DFT results

Calculations on LuCo₃B₂ in P6/mmm with LAK yield a unit-cell volume of 65.76 Å³ and a number of atoms in the cell of 6.

With LDA, we obtain for BeCu₃O₄ in Cm (remark: doubtful) a volume of the conventional unit cell of 150.8 Å³ and a number of formula units Z of 2.

Calculations on SmO(OH) in R3m with r2SCAN yield a conventional cell volume (hexagonal axes, 12 atoms) of 166.8 Å³.

With HSE06, we obtain for BaSr₃ZnAu in Pmm2 (remark: doubtful: it relaxed to a cell whose proportions differ from the given one's by over 8%) a unit cell volume of 248.9 Å³ and a number of atoms in the cell of 6.

Calculations on CsMgF₃ in Pm3̄m with PBEsol yield a volume of the unit cell of 73.10 Å³, a number of formula units Z of 1 and a volume per atom of 14.62 Å³.

Calculations on SrCaIrPtSn4 in Amm2 with SevenNet-l3i5 (machine-learned potential) yield a conventional cell volume (Z = 2) of 389.1 Å³.

Calculations on NaICl₂ in C2/c with r2SCAN yield a unit-cell volume of 488.6 Å³ and a number of atoms in the cell of 16.

Calculations on BeMoO4 in I-4 with r2SCAN+rVV10 yield a unit-cell volume (12 atoms) of 203.0 Å³.

Calculations on Cd₅ZnSe₃STe₂ in Cm with rev-vdW-DF2 yield a cell volume (Z = 2) of 723.6 Å³.

Calculations on ScIr₂In in Fm3̄m with PBEsol yield a unit cell volume (16 atoms) of 260.2 Å³.

Calculations on TiN with r2SCAN+rVV10 yield a unit cell volume of 75.36 Å³ and a number of atoms in the cell of 8.

Calculations on AuCuSnSb in P3m1 with PET-MAD-S 1.6 (machine-learned potential) yield a volume of the conventional unit cell (Z = 1) of 84.28 Å³.

With r2SCAN, we obtain for BaZnSnSe4 in I222 a unit cell volume (14 atoms) of 426.4 Å³.

With r2SCAN, we obtain for LaHfSbO6 in P312 a volume of the conventional unit cell of 129.9 Å³ and a number of atoms in the cell of 9.

Calculations on Ni2Cu3Bi3 in P4/mmm with r2SCAN+rVV10 yield a cell volume V (8 atoms) of 150.9 Å³ and a volume per atom of 18.86 Å³.

Calculations on CrZrHfN₃ in I4mm with BLYP yield a volume of the conventional unit cell of 140.6 Å³, a number of formula units Z of 2 and a volume per atom of 11.72 Å³.